DFT results

1. AlAg (space group Pnma, orthorhombic): HSE06 volume of the unit cell (Z = 4) 138.4 Å³
2. Cr (chromium) (space group Im-3m, cubic): PBE volume of the unit cell (2 atoms) 23.54 Å³, volume per atom 11.77 Å³
3. Pd2OCl2 (space group I41/amd): r2SCAN volume of the unit cell (20 atoms) 400.6 Å³
4. SnTiSb (space group Fddd, orthorhombic): PET-OMAD-S (machine-learned potential) volume of the unit cell 1015 Å³, number of formula units Z 16, volume per atom 21.14 Å³
5. BiSbTe<sub>3</sub> (space group Immm, orthorhombic): PBEsol volume of the unit cell 632.4 Å³, number of formula units Z 4
6. Cs5(AsO4)F2 (space group Amm2): r²SCAN+rVV10 volume of the unit cell 590.2 Å³, number of atoms in the cell 24
7. ZrCuRbS<sub>3</sub> (space group Cmcm, orthorhombic): RPBE volume of the unit cell (Z = 4) 586.1 Å³
8. Mn<sub>5</sub>SiO<sub>12</sub> (space group Cmmm, orthorhombic): r²SCAN+U volume of the unit cell 323.6 Å³, number of formula units Z 2